DFT results

Q: What does PBE0 give for Sr3Al2O6 in I4/mmm?
A: The total magnetic moment per formula unit is 0.00 μB.

Task: estimate the GGA-PBE result for CsAl(SeO3)2 in P6_3mc, No. 186.
Answer: total magnetic moment per formula unit 0.00 μB

Q: What does r²SCAN give for Th2C in Fd-3m, No. 227 (remark: the magnetic order is undecided)?
A: The total magnetic moment per formula unit is 0.56 μB.

Q: What does r²SCAN give for Sc4TiN5 in Immm?
A: The total magnetic moment per formula unit is 0.00 μB.

Task: estimate the HSEsol result for huebnerite manganese(II) tungstate (remark: in its own antiferromagnetic order).
Answer: total magnetic moment per formula unit 0.00 μB

Q: What does r²SCAN+rVV10 give for CuGa2AsS2 in I-4m2, No. 119?
A: The total magnetic moment per formula unit is 0.00 μB.

Q: What does r²SCAN+rVV10 give for YAl2Si2 in P-3m1, No. 164?
A: The total magnetic moment per formula unit is 0.00 μB.

Q: What does r²SCAN+U+rVV10 give for Rb2WSCl5 in I4mm?
A: The total magnetic moment per formula unit is 0.00 μB.

Q: What does r²SCAN give for HfV2S6 in P-31m, No. 162 (remark: another spin order may be lower)?
A: The total magnetic moment per formula unit is 2.00 μB.

Q: What does r²SCAN+rVV10 give for Cd2MnTe3 in P3m1?
A: The total magnetic moment per formula unit is 0.00 μB.

Q: What does r²SCAN give for NbOs in Pm-3m, No. 221?
A: The total magnetic moment per formula unit is 0.00 μB.

Task: estimate the GGA-PBEsol result for InMnVBr6 in P312 (remark: another spin order may be lower).
Answer: total magnetic moment per formula unit 7.00 μB